DFT results

Within r²SCAN+U, Mn2GeO4 (space group Pnma) (remark: without scattering by spins) is found to have a lattice thermal conductivity along a at 300 K by the Boltzmann equation in r2SCAN+U of 2.31 W/(m K), a lattice thermal conductivity along b at 300 K by the Boltzmann equation in r2SCAN+U of 4.44 W/(m K), a lattice thermal conductivity along c at 300 K by the Boltzmann equation in r2SCAN+U of 4.69 W/(m K), a lattice thermal conductivity in its best direction at 300 K by the Boltzmann equation in r2SCAN+U of 4.69 W/(m K) and a mean lattice thermal conductivity with one isotope of each element at 300 K by the Boltzmann equation in r2SCAN+U of 3.85 W/(m K).
Within r²SCAN+U, FePtO4 (space group Cmmm) (remark: without scattering by electrons or spins; metallic, and in good metals electrons carry most of the heat; the lattice part leaves out scattering by electrons, so may be too high) is found to have a lattice thermal conductivity along a at 300 K by the Boltzmann equation in r2SCAN+U of 32.02 W/(m K), a lattice thermal conductivity along b at 300 K by the Boltzmann equation in r2SCAN+U of 18.01 W/(m K), a lattice thermal conductivity along c at 300 K by the Boltzmann equation in r2SCAN+U of 68.23 W/(m K), a lattice thermal conductivity in its best direction at 300 K by the Boltzmann equation in r2SCAN+U of 68.23 W/(m K) and a mean lattice thermal conductivity with one isotope of each element at 300 K by the Boltzmann equation in r2SCAN+U of 39.70 W/(m K).
KFePtO₄ (space group P-1) was studied in r²SCAN+U (remark: without scattering by spins), where its lattice thermal conductivity along a at 300 K by the Boltzmann equation in r2SCAN+U equals 10.25 W/(m K), its lattice thermal conductivity along b at 300 K by the Boltzmann equation in r2SCAN+U equals 7.62 W/(m K), its lattice thermal conductivity along c at 300 K by the Boltzmann equation in r2SCAN+U equals 2.82 W/(m K), its lattice thermal conductivity in its best direction at 300 K by the Boltzmann equation in r2SCAN+U equals 10.28 W/(m K) and its mean lattice thermal conductivity with one isotope of each element at 300 K by the Boltzmann equation in r2SCAN+U equals 6.78 W/(m K).